Simulation summary

r2SCAN predicts that FeCo3Ga2 (space group P4/mmm) has a magnetic moment per formula unit of 5.19 μB.

optB88-vdW predicts that Fe2N (space group P-31m, No. 162) has a magnetic moment per formula unit of 2.67 μB.

LAK predicts that Ni7Fe (space group Fm-3m, No. 225) has a magnetic moment per formula unit of 8.28 μB.

optB88-vdW gives MnTe3 (space group P21/m) (remark: another spin order may be lower) a magnetic moment per formula unit of 2.34 μB.